DFT results

Q: What does DFT-r2SCAN give for CuNdO2 [R-3m, rhombohedral] (remark: 4f levels left out)?
A: The energy above the convex hull is 38 meV/atom and the density ρ is 5.78 g/cm³.

Q: What does DFT-r2SCAN give for CdAg2F4 [Cmmm, orthorhombic]?
A: The energy above the convex hull is 83 meV/atom, the cohesive energy E_c is 3.12 eV/atom and the density ρ is 5.62 g/cm³.

Q: What does r²SCAN+rVV10 give for CsAgPuCl6 [P-31c]?
A: The energy above the convex hull is 56 meV/atom, the cohesive energy E_c is 3.59 eV/atom, the density ρ is 3.69 g/cm³ and the E_form (SOC) is -1.881 eV/atom.

Task: estimate the r²SCAN+rVV10 result for BaAgSb [P-6m2].
Answer: energy above the convex hull 33 meV/atom, cohesive energy E_c 3.62 eV/atom, density ρ 6.46 g/cm³ and E_form (SOC) -0.893 eV/atom

Q: What does r²SCAN+rVV10 give for Rb2LiHgBr5 [Cmc21]?
A: The energy above the convex hull is 16 meV/atom, the cohesive energy E_c is 2.73 eV/atom, the density ρ is 4.50 g/cm³ and the E_form (SOC) is -1.452 eV/atom.

Q: What does r²SCAN+U give for VTiLi2O4 [P2/m, monoclinic]?
A: The energy above the convex hull is 18 meV/atom and the density ρ is 4.04 g/cm³.

Task: estimate the DFT-r2SCAN result for NaCuS2 [Pnnm].
Answer: energy above the convex hull 33 meV/atom, cohesive energy E_c 3.35 eV/atom and density ρ 3.18 g/cm³

Q: What does DFT-r2SCAN give for BiAuO2 [C2/m]?
A: The energy above the convex hull is 89 meV/atom, the cohesive energy E_c is 3.62 eV/atom, the density ρ is 10.02 g/cm³ and the E_form (SOC) is -0.656 eV/atom.

Task: estimate the r²SCAN+rVV10 result for KAs [P212121, orthorhombic].
Answer: energy above the convex hull 0.0 meV/atom, cohesive energy E_c 2.58 eV/atom and density ρ 3.11 g/cm³

Task: estimate the r²SCAN+rVV10 result for C12H11BrN2O [P-1, triclinic].
Answer: energy above the convex hull 235 meV/atom, cohesive energy E_c 4.99 eV/atom and density ρ 1.72 g/cm³

Task: estimate the DFT-r2SCAN result for DyKGe2O6 [C2/c, monoclinic] (remark: 4f levels left out).
Answer: energy above the convex hull 0.0 meV/atom and density ρ 5.12 g/cm³

Task: estimate the DFT-r2SCAN result for Be2CaN2 [I4/mcm, tetragonal].
Answer: energy above the convex hull 0.0 meV/atom, cohesive energy E_c 5.13 eV/atom and density ρ 2.73 g/cm³